Laboratory data

compound	unit cell volume (measured) [Å³]
AgCd (CsCl type, Pm-3m, Z = 1)	37